DFT results

La5GeBi2 (Pnma)
functional: r2SCAN+rVV10
states at the Fermi level per eV per atom of its element (La 5d): 0.81
states at the Fermi level per eV per atom of its element (La 4f): 0.069
states at the Fermi level per eV per atom of its element (Ge 4s): 0.010
states at the Fermi level per eV per atom of its element (Ge 4p): 0.13
states at the Fermi level per eV per atom of its element (Bi 6s): 0.007
states at the Fermi level per eV per atom of its element (Bi 6p): 0.074